DFT results

r²SCAN run on Cu2FeSiS4 in I-42m finished: energy above the hull (EAH) = 0.0 meV per atom, cohesive energy E_c = 4.20 eV per atom, theoretical density = 3.95 g/cm3; vs experiment: Cu2FeSiS4 (orthorhombic, Pmn21): density = 3.85 g/cm³ (calculated from X-ray cell)
r2SCAN with HSE06 band edges run on ordered GaAs0.75P0.25 in No. 215, oxygen-for-arsenic substitution (OAs) finished: ε(+1/−1) − E_v = 0.91 eV, E_c − ε(+1/−1) = 0.76 eV
MACE-MPA-0 (machine-learned potential) run on WPt5 in No. 123 (remark: without LO-TO splitting) finished: highest phonon wavenumber at q = 0 (without LO–TO splitting) = 162 cm⁻¹
r2SCAN with HSE06 band edges run on perovskite yttrium scandate, nitrogen-for-oxygen substitution (NO), 8d site (0.19, 0.57, 0.69) (remark: further charges may be stable) finished: ZPL energy for electron capture by the 0 charge state = 4.24 eV, Franck–Condon shift for electron capture at charge 0 = 1.15 eV, mean phonon energy E_ph for capture of an electron by the 0 charge state = 56 meV, lower bound to the Huang-Rhys S factor for electron capture at a centre in charge state 0 = 20.4, peak emission energy E_em for electron capture at charge 0 (if radiative) = 3.08 eV
r2SCAN+U run on Sr3FeNb2O9 in No. 2 finished: conduction-band density-of-states effective mass = 1.3 m₀, conduction-band effective DOS at 300 K = 3.6e+19 cm^-3, energy separation to the next conduction band of the same spin = 0.04 eV, hole effective mass m_p* = 6.7 m₀, effective hole mass for density of states calculations = 14 m₀, effective density of states in the valence band at 300 K = 1.3e+21 cm^-3
r²SCAN run on Sr2Mn3Sb2O2 in No. 139, evaluated at temperature T = 300 K finished: median MFP of heat-carrying phonons = 15 nm, median v_g of heat-carrying phonons = 2.1 km/s, median relaxation time of heat-carrying phonons = 8.1 ps
r²SCAN run on InSb4F13 in I-4 finished: theoretical density = 4.72 g/cm3
HSE run on strontium thiocyanate in No. 15, lithium-for-strontium substitution (LiSr) (remark: further charges may be stable) finished: ε(0/−1) − E_v = 0.72 eV, E_c − ε(0/−1) = 4.29 eV
r2SCAN+rVV10 run on germanium-sulfur glass (47 at.% Ge and 53 at.% S) (remark: a learned potential made the glass) finished: density (d) = 3.500 g/cm3, E = 32.415 GPa, mean coordination number = 2.900, average nearest-neighbor bond length = 2.351 Å, energy of formation from the elements = -0.188 eV per atom
r²SCAN run on ZnTiO3 in Cmc21, +3% uniaxial strain along [010], other dimensions held finished: relative permittivity ε_r (electronic contribution, averaged over directions) = 5.408, long-wavelength index of refraction (isotropic average) = 2.325
r²SCAN run on CaNi4Ga8 in I4/mmm finished: R(450 nm) = 52 %, R(550 nm) = 49 %, R(633 nm) = 54 %, R(650 nm) = 56 %
r²SCAN run on Ta6Mo5Co in No. 71, (101) surface plane finished: WF = 4.13 eV